Calculated properties

Calculations on orthorhombic CaAuTl in Cmcm, orthorhombic with the RPA on formation and cohesion (on r²SCAN's orbitals) yield a cohesive energy by the RPA of 2.88 eV per atom and a formation energy by the RPA of -0.527 eV per atom.
With the RPA on formation and cohesion (on r²SCAN's orbitals), we obtain for orthorhombic Fe3Zn5 in Cmmm, orthorhombic a cohesive energy by the RPA of 2.28 eV per atom and a formation energy by the RPA of -0.009 eV per atom.